DFT results

We ran r²SCAN+rVV10 on RuV₂Te₆ [C2/c] and found that its density of states at the Fermi level with spin-orbit coupling is 0.29 per eV per atom.

When Sr₂Sn₂AsP [P4mm] is calculated with r²SCAN+rVV10, the density of states at the Fermi level with spin-orbit coupling is 0.27 per eV per atom.

When Ag₂AuAl [C2/m] is calculated with r2SCAN, the density of states at the Fermi level with spin-orbit coupling is 0.25 per eV per atom.

We ran r²SCAN+rVV10 on BaAu₂BiSb [P2₁/m] and found that its density of states at the Fermi level with spin-orbit coupling is 0.32 per eV per atom.

We ran r2SCAN on Ta₂V₃Si [R-3m] and found that its density of states at the Fermi level with spin-orbit coupling is 0.85 per eV per atom and its cohesive energy E_c including the spin-orbit interaction is 5.96 eV per atom.

We ran r²SCAN+rVV10 on K₂TlNpSe₄ [P2/m] and found that its density of states at the Fermi level with spin-orbit coupling is 0.30 per eV per atom.

We ran r2SCAN on MoCr₅Ir₆ [Immm] and found that its density of states at the Fermi level with spin-orbit coupling is 0.90 per eV per atom.

When Sc₆Sb₂AsSe₃ [C2/m] is calculated with r2SCAN, the density of states at the Fermi level with spin-orbit coupling is 0.42 per eV per atom.

We ran r2SCAN on TaMoIr6 [P4/mmm] and found that its density of states at the Fermi level with spin-orbit coupling is 0.48 per eV per atom.

We ran r2SCAN on NpMoC2 [Pnma] and found that its density of states at the Fermi level with spin-orbit coupling is 0.50 per eV per atom.

When Ta3VW2 [P4/mmm] is calculated with r2SCAN, the density of states at the Fermi level with spin-orbit coupling is 0.89 per eV per atom and the cohesive energy E_c including the spin-orbit interaction is 7.13 eV per atom.

When Cs₄AuF [Cmcm] is calculated with r2SCAN, the density of states at the Fermi level with spin-orbit coupling is 0.48 per eV per atom.

When Mg₈NiSn₂ [Immm] is calculated with r2SCAN, the density of states at the Fermi level with spin-orbit coupling is 0.31 per eV per atom.

When La4CoTe2 [I4/mmm] is calculated with r²SCAN+rVV10, the density of states at the Fermi level with spin-orbit coupling is 0.71 per eV per atom.

We ran r2SCAN on Zr₃CoAu [C2/m] and found that its density of states at the Fermi level with spin-orbit coupling is 0.97 per eV per atom.

When HfZr₅Al₃ [P6₃/mcm] is calculated with r2SCAN, the density of states at the Fermi level with spin-orbit coupling is 0.80 per eV per atom and the cohesive energy E_c including the spin-orbit interaction is 5.35 eV per atom.

When Mg4Pt15Sb [P4/mmm] is calculated with r2SCAN, the density of states at the Fermi level with spin-orbit coupling is 0.81 per eV per atom.

We ran r2SCAN on PdCuAuAl [F-43m] and found that its density of states at the Fermi level with spin-orbit coupling is 0.31 per eV per atom.

We ran r2SCAN on Heusler Ru₂MnSb and found that its density of states at the Fermi level with spin-orbit coupling is 0.41 per eV per atom.

We ran r2SCAN on ScTi₄Pt₅ [P4/mmm] and found that its density of states at the Fermi level with spin-orbit coupling is 0.64 per eV per atom and its cohesive energy E_c including the spin-orbit interaction is 5.83 eV per atom.

When GdTl₃ [Pm-3m] is calculated with r2SCAN, the density of states at the Fermi level with spin-orbit coupling is 0.60 per eV per atom.

We ran r²SCAN+rVV10 on La₇Co₂Bi₃ [Cmmm] and found that its density of states at the Fermi level with spin-orbit coupling is 0.63 per eV per atom.

When Ta₃V₈Al [P3m1] is calculated with r2SCAN, the density of states at the Fermi level with spin-orbit coupling is 1.06 per eV per atom and the cohesive energy E_c including the spin-orbit interaction is 5.34 eV per atom.

When La₄SbSe₃ [Cmmm] is calculated with r²SCAN+rVV10, the density of states at the Fermi level with spin-orbit coupling is 0.49 per eV per atom.

When CaAu4Ga2Al [R-3m] is calculated with r2SCAN, the density of states at the Fermi level with spin-orbit coupling is 0.30 per eV per atom.

When TaNbRu [P3m1] is calculated with r2SCAN, the density of states at the Fermi level with spin-orbit coupling is 0.36 per eV per atom and the cohesive energy E_c including the spin-orbit interaction is 7.01 eV per atom.

When Hf₂TiCu₂Zn₅ [P4/mbm] is calculated with r2SCAN, the density of states at the Fermi level with spin-orbit coupling is 0.34 per eV per atom and the cohesive energy E_c including the spin-orbit interaction is 3.42 eV per atom.

We ran r2SCAN on La₂NiIr₃Ge₄ [P-4m2] and found that its density of states at the Fermi level with spin-orbit coupling is 0.53 per eV per atom.

When TiPt₈ [I4/mmm] is calculated with r2SCAN, the density of states at the Fermi level with spin-orbit coupling is 0.95 per eV per atom and the cohesive energy E_c including the spin-orbit interaction is 5.56 eV per atom.

We ran r2SCAN on MgAu₅Al [P4/mmm] and found that its density of states at the Fermi level with spin-orbit coupling is 0.30 per eV per atom.

We ran r2SCAN on TaBe₂ [Fd-3m] and found that its density of states at the Fermi level with spin-orbit coupling is 0.44 per eV per atom and its cohesive energy E_c including the spin-orbit interaction is 5.26 eV per atom.

When Hf₂GaAl₅ [Pbam] is calculated with r2SCAN, the density of states at the Fermi level with spin-orbit coupling is 0.41 per eV per atom.